First-principles data

According to r²SCAN, AgF8NaTl2 [I-4m2] has a convex hull distance ΔE_hull of 17 meV atom⁻¹, a cohesive energy Ec of 3.31 eV atom⁻¹, a N(EF) of 0.13 per eV per atom, a bare electronic specific heat coefficient γ of 3.7 mJ/(mol K²), a mass per unit volume of 7.11 g/cm³ and a ΔHf (incl. SOC) of -2.020 eV atom⁻¹.
At the r²SCAN level, Hf2Ir5Sn [Pbam] shows a convex hull distance ΔE_hull of 0.0 meV atom⁻¹, a cohesive energy Ec of 7.28 eV atom⁻¹, a N(EF) of 0.34 per eV per atom, a bare electronic specific heat coefficient γ of 6.40 mJ/(mol K²), a mass per unit volume of 18.54 g/cm³ and a ΔHf (incl. SOC) of -0.812 eV atom⁻¹.